At the r²SCAN+D3(BJ) level, monoclinic Mo3ReS4Se4 in #6 shows a unit cell volume of 229.3 Å³ and a number of formula units Z of 1. At the rev-vdW-DF2 level, orthorhombic AgCuS in #46 shows a unit cell volume of 460.3 Å³, a number of atoms in the cell of 24 and a volume per atom of 19.18 Å³. At the r2SCAN meta-GGA level, hexagonal Ba3Rh(CN)3 in #176 shows a unit cell volume of 432.8 Å³ and a number of atoms in the cell of 20. According to MACE-MPA-0 (machine-learned potential), KBiZr2O6 in P4/mmm has a unit cell volume (Z = 1) of 146.2 Å³. At the DFT (PBEsol) level, trigonal V2W7 in #164 shows a unit cell volume (Z = 1) of 135.5 Å³. At the PET-OMat-S (machine-learned potential) level, orthorhombic Ti2HfIr2CoAlGa in #24 (remark: doubtful: it relaxed to a cell whose proportions differ from the given one's by over 8%) shows a unit cell volume (Z = 4) of 487.3 Å³. According to rVV10, trigonal Pb2CdI6 in #162 has a unit cell volume (Z = 1) of 369.4 Å³. At the r2SCAN meta-GGA level, V3Ru4Ni in I4/mmm shows a unit cell volume of 208.7 Å³, a number of formula units Z of 2 and a volume per atom of 13.04 Å³. According to vdW-DF-cx, thenardite-type Cd2SiO4 has a unit cell volume of 700.0 Å³, a number of formula units Z of 8 and a volume per atom of 12.50 Å³. According to r2SCAN meta-GGA, monoclinic Y2Nb2C3 in #12 has a unit cell volume of 219.8 Å³, a number of formula units Z of 2 and a volume per atom of 15.70 Å³. At the r²SCAN+rVV10 level, Ba2AuAs2 in C2/m shows a unit cell volume (Z = 4) of 587.8 Å³. At the r²SCAN+U level, Cu4Mn3FeIn8O20 in Pmm2 shows a unit cell volume (Z = 1) of 455.4 Å³. At the DFT (PBE) level, MnP-type PdSi shows a unit cell volume (Z = 4) of 120.4 Å³. According to DFT (PBEsol), orthorhombic Ge2BiSb3Se8 in #21 has a unit cell volume of 721.1 Å³ and a number of atoms in the cell of 28. At the DFT (PBE) level, rhombohedral Na3YCl6 in #148 shows a unit cell volume (hexagonal axes, Z = 3) of 829.8 Å³ and a volume per atom of 27.66 Å³. According to r2SCAN meta-GGA, monoclinic Sc2MnGaC in #12 has a unit cell volume of 151.1 Å³ and a number of formula units Z of 2. According to DFT (PBEsol), tetragonal MoNi in #123 has a unit cell volume (2 atoms) of 25.46 Å³. According to r2SCAN meta-GGA, orthorhombic Y5In4 in #62 has a unit cell volume (Z = 4) of 1035 Å³. According to PET-MAD-S 1.6+D3(BJ) (machine-learned potential), trigonal In5GaP6 in #157 has a unit cell volume (Z = 1) of 292.4 Å³. According to DFT-LDA, triclinic C26H8I2F14N2O4 in #2 has a unit cell volume of 611.3 Å³ and a number of atoms in the cell of 56. At the HSE06 hybrid DFT level, orthorhombic Mg2LaPt in #63 shows a unit cell volume of 375.8 Å³, a number of atoms in the cell of 16 and a volume per atom of 23.48 Å³. At the r2SCAN meta-GGA level, cubic ScZrFe4 in #216 shows a unit cell volume of 353.5 Å³ and a number of atoms in the cell of 24. At the optB86b-vdW level, tetragonal Pd5Ag2Se in #107 shows a unit cell volume of 257.5 Å³ and a number of formula units Z of 2. At the PET-OMAD-S (machine-learned potential) level, monoclinic In3AlN4 in #12 shows a unit cell volume of 370.6 Å³ and a number of formula units Z of 4.